First-principles data

Bi$_{2}$Te$_{3}$ in C2/m | rVV10 | unit cell volume (10 atoms): 369.4 Å³
PtRuNi$_{2}$Si$_{4}$ in Pm | MACE-MPA-0 (machine-learned potential) | unit cell volume (Z = 1): 107.5 Å³
Ge$_{2}$SiN$_{4}$ in I$\bar{4}$2d | PET-OMAD-S (machine-learned potential) | conventional cell volume (28 atoms): 299.9 Å³
zincblende GaAs in F$\bar{4}$3m | CHGNet 0.3.0 (machine-learned potential) | cell volume: 189.4 Å³ | number of formula units Z: 4 | volume per atom: 23.67 Å³
LuO(NO$_{3}$) in Aem2 | r²SCAN+D3 | unit cell volume (Z = 4): 282.2 Å³
Sc$_{2}$BiO$_{4}$Br in P4/mmm | MACE-MPA-0 (machine-learned potential) | volume of the unit cell (Z = 1): 148.9 Å³ | volume per atom: 18.61 Å³
CuTlSe$_{2}$ in I$\bar{4}$2d | DFT-PBE | unit cell volume (Z = 4): 427.6 Å³ | volume per atom: 26.73 Å³
Hg4P in R-3m | DFT-PBE | cell volume V (hexagonal axes, Z = 3): 360.1 Å³
CuZn$_{3}$O$_{4}$ in Amm2 | MACE-MPA-0 (machine-learned potential) | unit cell volume: 197.6 Å³ | number of atoms in the cell: 16
ordered Sn$_{0.5}$Si$_{3.5}$Ge$_{3}$C in Imm2 | DFT-PBEsol | unit cell volume (32 atoms): 601.3 Å³ | volume per atom: 18.79 Å³
Ba2IrPdIn4 in Amm2 | PET-OMat-S (machine-learned potential) | unit cell volume (16 atoms): 440.8 Å³
hexagonal YGaO3 in P63cm | r²SCAN+rVV10 | cell volume V (Z = 6): 366.0 Å³ | volume per atom: 12.20 Å³
CdTa$_{2}$O$_{6}$ in P4$_{2}$/mnm | MACE-MPA-0 (machine-learned potential) | conventional cell volume: 231.2 Å³ | number of atoms in the cell: 18
Zr$_{2}$CN in P$\bar{6}$m2 | DFT-r2SCAN | conventional cell volume: 100.7 Å³ | number of formula units Z: 2
Na$_{2}$Li$_{4}$W$_{3}$O$_{12}$ in P$\bar{1}$ | MACE-MPA-0 (machine-learned potential) | volume of the unit cell: 674.0 Å³ | number of formula units Z: 2
Sr$_{2}$Pt$_{4}$AgSb$_{3}$ in P$\bar{4}$m2 | PET-MAD-S 1.6 (machine-learned potential) | cell volume (10 atoms): 226.8 Å³